Simulation summary

- GaNHF [P3m1]: r²SCAN+rVV10 cell volume V (Z = 1) 40.36 Å³
- Li47TcO23N [Pm]: r2SCAN volume of the conventional unit cell (72 atoms) 572.4 Å³
- La2RuRh3Si2P2 [C2]: SOGGA unit-cell volume 328.5 Å³, number of atoms in the cell 20, volume per atom 16.43 Å³
- GeAs4O12 [Pbcn]: HSEsol unit cell volume 1069 Å³, number of atoms in the cell 68, volume per atom 15.72 Å³